compound	symmetry	theory	result
Mn2Co3Zn	P-3m1	DFT (PBEsol)	unit cell volume (Z = 2) 131.8 Å³
defect chalcopyrite HgIn2Te4	-	r2SCAN meta-GGA	unit cell volume 507.6 Å³; number of atoms in the cell 14
ε-FeSi	P213	MACE-MPA-0 (machine-learned potential)	unit cell volume (8 atoms) 85.95 Å³
YScO3	Pnma	HSE06 hybrid DFT	unit cell volume (20 atoms) 244.0 Å³
Na2Ba2Au12Ga3	C2/m	r2SCAN meta-GGA	unit cell volume 774.1 Å³; number of atoms in the cell 38
Ca5(BO3)3F	Cm	revPBE+D3	unit cell volume (Z = 2) 456.1 Å³
K3BaI4	P63/mmc	r2SCAN+rVV10	unit cell volume 686.2 Å³; number of atoms in the cell 16
NiAuSn	I4/mmm	r2SCAN+rVV10	unit cell volume 204.1 Å³; number of formula units Z 4
YbSe2	I4/mcm	r2SCAN meta-GGA	unit cell volume (Z = 4) 280.8 Å³
Mg2Ti4C3O3	P-3m1	r2SCAN meta-GGA	unit cell volume (12 atoms) 118.8 Å³
Si2C3	Imma	GFN1-xTB (tight binding)	unit cell volume (20 atoms) 226.5 Å³; volume per atom 11.32 Å³
tribromofluoromethane	Pnma	rVV10	unit cell volume 502.0 Å³; number of formula units Z 4
TiSiO4	F-43m	DFT (PBE)	unit cell volume 502.3 Å³; number of atoms in the cell 24
MgCoF6	R-3	r2SCAN+U	unit cell volume (hexagonal axes) 268.6 Å³; number of atoms in the cell 24
Cu2Nb2O7	C2	CHGNet 0.3.0 (machine-learned potential)	unit cell volume (Z = 2) 382.8 Å³
Cs2Rb2AuIBr2	Cmmm	DFT (PBEsol)	unit cell volume (16 atoms) 729.5 Å³